Simulation summary

γ-magnesium orthogermanate, Ge on the Mg site (Ge_Mg) by r2SCAN with HSE06 band edges (remark: further charges may be stable) => emission width at 300 K (hole capture at charge 0) 0.74 eV
(Sb0.875Y0.125)2S3 (Pnma), random mixed crystal by hybrid DFT (HSE06) => computed band gap with spin-orbit coupling 2.07 eV, computed least direct gap 2.13 eV
monolayer antimonene on Al(110) by r2SCAN+rVV10 => unrelaxed work of separation 0.741 J/m², spacing 2.502 Å, work function of the contact 4.189 eV
Y8Pt3Te4Se (R-3m) by r2SCAN+rVV10 (remark: metallic, and in good metals electrons carry most of the heat) => bulk over shear modulus 2.17, longitudinal sound speed 3.95 km/s, transverse sound speed 2.11 km/s, mean sound speed 2.36 km/s, Debye temperature 234 K, minimum lattice thermal conductivity 0.51 W/(m K)
P-3m1 Tm2O2S(01-11) on P21/c Bi2O3(010) by r2SCAN+rVV10 with HSE06 band edges (remark: 4f levels left out) => valence offset (film less substrate) 0.278 eV, conduction offset (film less substrate) 1.35 eV
Zr2RhIrBi2 (Pm) by DFT (r2SCAN) => formation energy -0.8 eV per atom
NdRhGe (Pnma) by DFT (r2SCAN) => bulk modulus 105 GPa
scheelite-type barium tungstate, N replacing O (N_O) by r2SCAN with HSE06 band edges => unpaired electrons (charge +3) 0.00, unpaired electrons (charge +2) 1, unpaired electrons (charge +1) 0.00, unpaired electrons (charge 0) 1, unpaired electrons (charge -1) 0.00
wurtzite cadmium sulfide by derived from AMSET without the carriers' screening of phonons (r2SCAN's bands fitted to HSE06's, with spin-orbit coupling), and from the phonons' Boltzmann equation (r2SCAN) => peak figure of merit with holes at 600 K for the lattice scaled from 300 K 0.122
Fm-3m Pt(110) on Im-3 CoSb3(110) by r2SCAN+rVV10 with HSE06 band edges (remark: this method failed a lab check: a barrier's change between two metals on one substrate) => electron barrier 0.650 eV, hole barrier 0.144 eV
Ca2In3Ga (P3m1) by DFT (r2SCAN) => field gradient Vzz (Ga) 1.92 ×10²¹ V/m², field gradient's asymmetry (Ga) 0.00, quadrupole coupling size (Ga) 7.96 MHz, highest NQR line (Ga) 3.98 MHz
cubic BeS(110)/orthorhombic Ca2SnO4(101) interface by r2SCAN+rVV10 => work of separation 1.08 J/m², shortest distance across 1.58 Å, interface dipole 2.19 eV